cubic NbIrCu4 (space group F-43m) was studied in PBEsol+DMFT, where its electronic heat capacity coefficient equals 2.400 mJ/(mol K²).

orthorhombic La2CuZn3 (space group Pmm2) was studied in r²SCAN, where its hull distance equals 26 meV atom⁻¹, its cohesive energy equals 3.02 eV per atom, its D(E_F) equals 0.74 per eV per atom, its band-structure Sommerfeld coefficient γ_band equals 10.44 mJ/(mol K²) and its theoretical density equals 6.73 g/cc.